Computed values

r²SCAN+rVV10 gives Ag$_3$Fr$_4$Cl$_{10}$ (I4/mmm) a unit-cell volume (Z = 2) of 994.5 Å³.

r2SCAN gives orthorhombic SnS (Pnma) a unit cell volume (Z = 4) of 204.3 Å³.

SevenNet-0 (machine-learned potential) predicts that GaW$_3$C$_2$ (P6$_3$/mmc) (remark: doubtful: it relaxed to a cell whose proportions differ from the given one's by over 8%) has a volume of the conventional unit cell (12 atoms) of 151.6 Å³.

PBEsol gives Y$_6$GeTe$_3$Se$_2$ (C2/m) a cell volume V (Z = 2) of 621.0 Å³.

r2SCAN predicts that Ni$_5$Ir (Cmmm) has a cell volume (Z = 2) of 135.4 Å³ and a volume per atom of 11.28 Å³.

r2SCAN gives NiCo$_2$RuSi$_2$ (P3m1) (remark: doubtful) a unit-cell volume of 66.96 Å³ and a number of formula units Z of 1.

MACE-MPA-0 (machine-learned potential) predicts that Ru$_3$Sb$_2$ (P-3m1) has a cell volume of 89.50 Å³, a number of formula units Z of 1 and a volume per atom of 17.90 Å³.

r2SCAN predicts that Ba2AuBi (Fm-3m) has a unit cell volume of 582.7 Å³ and a number of formula units Z of 4.